Computed values

1. CuSb2S4 (Fd-3m): HSE06 theoretical band-gap energy 0.0 eV
2. LiBaBi (P63/mmc), on the lattice of LiBaSb: evGW0@r²SCAN theoretical band-gap energy 1.2 eV
3. PdTl₂Br₂Cl₄ (I4/mmm), (101) surface plane, 11.3-Å-thick slab: HSE06 theoretical band-gap energy 2.0 eV
4. cobaltic oxide (Co₂O₃) (R3̄): HSE06 theoretical band-gap energy 3.1 eV [measured: Co2O3 (phase not stated): band gap = 1.8 eV (approximate value)]
5. YZnAl (P6₃/mmc): r2SCAN theoretical band-gap energy 0.0 eV
6. CaPb(BO₃)₂ (R3̄): HSE06 theoretical band-gap energy 3.6 eV
7. ordered In₀.₇₅Al₀.₂₅Sb (P4̄3m): an optimally tuned hybrid with spin-orbit coupling theoretical band-gap energy 0.6 eV
8. CuAgIn₂S₄ (I4̄): HSE06 theoretical band-gap energy 1.3 eV
9. Ca₂SiO₃(OH)₂ (Pbca): HSE06 theoretical band-gap energy 6.5 eV
10. Cs₄(OH)I₃ (P4mm): HSE06 theoretical band-gap energy 4.3 eV
11. SrZn₅ (F4̄3m): r²SCAN+SOC theoretical band-gap energy 0.0 eV
12. Ca₂RuPt₃Si₄ (P4̄m2): r2SCAN theoretical band-gap energy 0.0 eV
13. α-magnesium bismuthide (P3̄m1): GW (G0W0 from HSE06) theoretical band-gap energy 0.5 eV [measured: Mg3Bi2 (amorphous): optical gap = 0.26 eV (film, 85 K, as deposited, unannealed, optical absorption)]
14. Cu₉Be₄AuSi₄B₂S₂₀ (I4̄): HSE06 theoretical band-gap energy 3.0 eV
15. TiPtAuLi (I4̄m2), in the unit cell of TiPtAuCu: r2SCAN theoretical band-gap energy 0.0 eV
16. Cu₃RuO₆ (R3̄): HSE06 theoretical band-gap energy 0.0 eV
17. RhCu7 (Fm-3m), -2% biaxial strain in the (001) plane: HSE06 theoretical band-gap energy 0.0 eV
18. Sr₂GdCu₂GaO₇ (Ima2): r²SCAN+U theoretical band-gap energy 1.2 eV
19. TaRhIrAl (Pmmm): LDA theoretical band-gap energy 0.0 eV
20. Ni5InSe8 (F-43m): HSE06 theoretical band-gap energy 0.0 eV
21. C₂H₇IN₆ (Pna2₁): HSE06 theoretical band-gap energy 4.1 eV
22. CsZnAs (P6₃/mmc): MS2 theoretical band-gap energy 0.6 eV
23. monoclinic magnesium tungsten oxide: PBE theoretical band-gap energy 3.3 eV [measured: band gap = 4.06 eV (wolframite, direct, optical absorption)]
24. La5O4(TeO3)2I3 (C2/m): r2SCAN theoretical band-gap energy 3.1 eV